First-principles data

| Compound | Space group | Method | Result |
|---|---|---|---|
| lanthanum cobalt germanide LaCo3Ge2 | No. 194 | DFT (r2SCAN) | interband ε_2 at 0.5 eV 58; interband ε_2 at 0.75 eV 45; interband ε_2 at 1 eV 43; interband ε_2 at 1.25 eV 31; interband ε_2 at 1.5 eV 24; interband ε_2 at 2 eV 15 |
| Mg5Au2 intermetallic | No. 72 | DFT (r2SCAN) | interband ε_2 at 3 eV 5.5; interband ε_2 at 5 eV 2.5 |
| BaCaMg6 intermetallic | No. 38 | DFT (r2SCAN) | interband ε_2 at 3 eV 4.6; interband ε_2 at 5 eV 2.0 |
| rock salt thulium monobismuthide | - | r²SCAN+rVV10 | interband ε_2 at 0.5 eV 9.1; interband ε_2 at 0.75 eV 2.5; interband ε_2 at 1 eV 3.4; interband ε_2 at 1.25 eV 15; interband ε_2 at 1.5 eV 15; interband ε_2 at 2 eV 14 |